Calculated properties

We ran r²SCAN+D4 on Cl<sub>3</sub>GaS<sub>3</sub>Se<sub>3</sub> [C2/m] and found that its net moment per formula unit is 0.00 μB. When As<sub>2</sub>Mn<sub>3</sub>Ni<sub>3</sub>Sb [P3m1] is calculated with DFT-r2SCAN, the net moment per formula unit is 12.09 μB. We ran DFT-r2SCAN on AgCuIn2Sn2S8 [Imm2] and found that its net moment per formula unit is 0.00 μB. We ran DFT-r2SCAN on Al<sub>3</sub>Ru [P4<sub>2</sub>/mnm] and found that its net moment per formula unit is 0.00 μB.